intermetallic Ce4AuPdCu2 (Pmmm, orthorhombic) | DFT-PBE | unit cell volume: 172.5 Å³ | number of atoms in the cell: 8
terbium copper tungsten oxide TbCuW2O8 (P-1, triclinic) | DFT-r2SCAN | cell volume V: 296.4 Å³ | number of formula units Z: 2 | volume per atom: 12.35 Å³
magnesium lanthanum cobalt antimonide MgLaCo2Sb2 (P-3m1, trigonal) | PET-OMat-S (machine-learned potential) | unit cell volume (Z = 1): 121.5 Å³ | volume per atom: 20.25 Å³
strontium chromium nitride Sr3CrN3 (P6_3/m, hexagonal) | DFT-PBE | unit cell volume: 278.6 Å³ | number of formula units Z: 2